SnB2S4 (No. 66) by r2SCAN → conventional cell volume 524.2 Å³, number of atoms in the cell 28
cubic perovskite SrFeO3 (Pm-3m) by PET-OMat-S (machine-learned potential) → conventional cell volume 59.46 Å³, number of atoms in the cell 5, volume per atom 11.89 Å³
BaMgC2O6 (No. 148) by OFR2 → conventional cell volume (hexagonal axes, Z = 3) 361.3 Å³
HfMoSb4 (No. 8) by r2SCAN+rVV10 → conventional cell volume 273.8 Å³, number of atoms in the cell 12